Simulation summary

Q: What does r²SCAN+rVV10 give for tetragonal Ba4Ga4SnSe12 (P-42_1c)?
A: The ratio of bulk modulus to shear modulus is 2.11, the longitudinal acoustic velocity is 3.38 km s⁻¹, the transverse sound velocity is 1.82 km s⁻¹, the Debye sound velocity v_D is 2.03 km s⁻¹, the Debye temperature (Θ_D) is 198 K and the amorphous limit of the lattice thermal conductivity is 0.42 W/(m K).

Q: What does r²SCAN give for HfCrP (P-62m) (remark: metallic, and in good metals electrons carry most of the heat)?
A: The ratio of bulk modulus to shear modulus is 1.49, the longitudinal acoustic velocity is 5.66 km s⁻¹, the transverse sound velocity is 3.37 km s⁻¹, the Debye sound velocity v_D is 3.73 km s⁻¹, the Debye temperature (Θ_D) is 453 K and the amorphous limit of the lattice thermal conductivity is 1.1 W/(m K).